When Ba2Ag3In6 (P-62m) is calculated with DFT (r2SCAN), the zz component of the Ba electric-field-gradient tensor in its principal axis system is -0.77 ×10²¹ V/m², the asymmetry parameter η of the Ba EFG tensor is 0.00, the Ba quadrupolar coupling constant CQ (absolute value) is 4.39 MHz, the highest NQR transition frequency for Ba is 2.19 MHz, the zz component of the Ag electric-field-gradient tensor in its principal axis system is -2.51 ×10²¹ V/m² and the asymmetry parameter η of the Ag EFG tensor is 0.47.
When LaYNiCu (Amm2) is calculated with DFT (PBEsol), the ΔHf is -0.3 eV per atom.
We ran DFT (r2SCAN) on the (2-1-11) surface of BiB2O4F (P32) (ending in O over BO, from the bulk band edges) and found that its VBM depth below vacuum is 7.2 eV.
When the (331) surface plane of LiMn₂Al (F4̄3m) is calculated with DFT (r2SCAN), the specific surface energy is 1.5 J m⁻².
When apatite-type Ca₅V₃O₁₂Cl is calculated with DFT (r2SCAN), the G is 34.7 GPa, the Young's modulus is 90.0 GPa, the Poisson's coefficient ν is 0.30, the mass density is 3.22 g/cc, the inverse volume compressibility is 71.7 GPa and the universal anisotropy index A^U is 0.11.
When Na₃Ca₃GaP₄ (P6₃mc) (at 300 K) is calculated with DFT (r2SCAN), the a-axis lattice thermal conductivity of a single 100 nm grain is 1.3 W/(m·K), the b-axis lattice thermal conductivity of a single 100 nm grain is 1.3 W/(m·K) and the κL ∥ c (within one 100 nm grain) is 1.4 W/(m·K).
When Si on As's site in CaAs2O6 (P-31m) is calculated with r2SCAN with HSE06 band edges (remark: further charges may be stable), the E(-1/0) - E_VBM is 1.92 eV and the E_CBM - E(-1/0) is 3.79 eV.
When Hf₃SSe₄Te (P3m1) (+1% uniaxial strain along [11-20], other dimensions held) is calculated with r2SCAN+D3(BJ) (remark: without LO-TO splitting), the highest optical phonon frequency at Γ is 295 cm⁻¹.
We ran r2SCAN with HSE06 band edges on lithium on the rubidium site in orthorhombic Rb2Li14Pb3O14 (No. 71) (optimal growth conditions for forming the defect) and found that its formation energy with the Fermi level at midgap is 0.72 eV.
We ran DFT-LDA on Sb at the Te position (Sb(Te)) (next to 3 Re) in TaRe₃S₄Te₄ (R3m) (1 in 16) and found that its density of states within about 0.4 eV of the Fermi energy is 0.426 states/eV per atom.
When Mo0.75W0.25S2 on MoTe2 is calculated with HSE06 with r2SCAN's spin-orbit shift, the calculated Eg(MoTe₂) is 1.367 eV and the calculated Eg(Mo₀.₇₅W₀.₂₅S₂) is 2.064 eV.
When Y₂GaS (Cmcm) is calculated with DFT (r2SCAN), the S 3p orbital occupancy per atom is 4.7 and the EF-referenced center of mass of the occupied S 3p partial DOS is -5.14 eV.
We ran DFT (r2SCAN) on ScCoAs (Pnma) and found that its Co quadrupolar coupling constant CQ (absolute value) is 45.1 MHz, its highest NQR transition frequency for Co is 9.23 MHz, its zz component of the As electric-field-gradient tensor in its principal axis system is 4.25 ×10²¹ V/m², its asymmetry parameter η of the As EFG tensor is 0.21, its As quadrupolar coupling constant CQ (absolute value) is 31.9 MHz and its highest NQR transition frequency for As is 16.1 MHz.
When conduction electrons in Sr₂(CN₂)Cl₂ (C2/m) is calculated with r2SCAN with spin–orbit coupling, the highest power factor normalised by the relaxation time at room temperature with a Seebeck coefficient of magnitude no less than 100 microvolts per K is 2.9 ×10¹⁰ W/(m K² s) and the highest power factor normalised by the relaxation time at 600 K with a Seebeck coefficient of magnitude no less than 100 microvolts per K is 20 ×10¹⁰ W/(m K² s).
When Y₃RuBr₃ (P2₁/m) is calculated with r2SCAN+rVV10, the ΔHf is -1.4 eV per atom.
We ran DFT (r2SCAN) on Ta4ZnGa (P4/mcc) and found that its real part of the dielectric function at 633 nm is 6.5 and its imaginary part of the relative permittivity at 633 nm is 23.
We ran r2SCAN+U+rVV10 shifted to the HSE06 gap on Na₂PbMnBr₆ (R3) and found that its direct absorption edge (α = 1 μm⁻¹) is 4.33 eV, its calculated blueshift of the absorption onset from the bandgap is 0.13 eV, its direct absorption edge (α = 10 μm⁻¹) is 4.53 eV, its linear absorption coefficient (direct transitions, 589 nm) is 0.00 per μm and its photovoltaic efficiency limit of a 0.5 μm film from direct optical transitions is 0.0 %.
When TiAlO3 (Pnma) is calculated with hybrid DFT (HSE06), the maximum spin magnetic moment on a single atom is 0.911 μ_B.
We ran r2SCAN+rVV10 on rock-salt GdSb and found that its G is 39.4 GPa, its Young's modulus is 98.0 GPa, its Poisson's coefficient ν is 0.24, its mass density is 7.64 g/cc, its inverse volume compressibility is 63.3 GPa and its universal anisotropy index A^U is 1.4.
We ran derived from HSE06, and from the study of self-trapping (r2SCAN, with the carrier's self-interaction removed), with any spin-orbit correction on InAlBr₄ (Pnna) and found that its calculated band gap (including any spin-orbit correction) minus the self-trapped hole level depth is 2.37 eV.
When a-ZrO₂–Ta₂O₅–Nb₂O₅ (66.7 mol% ZrO₂, 18.7 mol% Ta₂O₅, 14.7 mol% Nb₂O₅) is calculated with r2SCAN+rVV10 (remark: a learned potential made the glass), the ⟨Z*⟩ of Nb is 5.86 e, the ⟨Z*⟩ of O is -2.51 e, the ⟨Z*⟩ of Ta is 5.98 e and the ⟨Z*⟩ of Zr is 5.35 e.
We ran DFT (r2SCAN) on Zr₂Ti₅Co₂Rh (P4/mbm) and found that its Co quadrupolar coupling constant CQ (absolute value) is 83.0 MHz, its highest NQR transition frequency for Co is 17.8 MHz, its zz component of the Rh electric-field-gradient tensor in its principal axis system is -0.91 ×10²¹ V/m² and its asymmetry parameter η of the Rh EFG tensor is 0.00.
We ran sX-LDA on PbSe₂ (I4/mcm) (+1.5% uniaxial strain along [100], other dimensions held) and found that its strain energy per atom is 1.311 meV atom⁻¹ and its σ (uniaxial, tension positive) is 1.143 GPa.
We ran DFT (r2SCAN) on Tb₄CoCd (F4̄3m) and found that its electron–phonon coupling constant λ is 0.50, its partial λ of the lowest three phonon branches relative to λ_tot is 11 %, its SC transition temperature with 4f magnetism ignored is 0.64 K, its superconducting transition temperature from an anisotropic calculation without 4f moments is 0.64 K, its Tc (McMillan, no 4f moments) is 0.73 K and its Allen-Dynes superconducting critical temperature in the absence of 4f moments is 0.74 K.
We ran DFT (r2SCAN) on Ba₂ScSnO₆ (Fm3̄m) and found that its reflectance dip wavelength is 670 nm and its R at the reflectance dip is 3 %.
We ran DFT (r2SCAN) on Cm₂SCl₄ (C2/c) and found that its c-axis hole mass mh,c is 2.0 m_0, its b-axis hole mass mh,b is 5.5 m_0 and its hole effective mass perpendicular to the bc plane is 13 m_0.
We ran DFT (r2SCAN) on BaCuO₂ (Cmcm) and found that its total magnetic moment per atom is 0.0 μB per atom.
When the (210) surface of Sc3ZnC (Pm-3m) is calculated with DFT (r2SCAN), the specific surface energy is 1.6 J m⁻².
When Ba5Re3O15Br (P63cm) is calculated with DFT (r2SCAN), the average LO phonon energy is 38 meV.
When Ca₂Fe₂O₇ (Fd3̄m) is calculated with DFT (r2SCAN), the cell volume per atom is 11 A^3/atom.
We ran r2SCAN+rVV10 and r2SCAN on BiInS₃ (Ama2) and found that its conduction-band Fröhlich electron–phonon coupling constant is 0.982, its polaron binding energy for electrons is 30 meV, its polaron-renormalized electron effective mass is 0.43 m_0 and its average LO phonon energy is 30 meV.
We ran MACE-MPA-0 (machine-learned potential) on In3GaO (Pm-3m) and found that its cell volume per atom is 21 A^3/atom.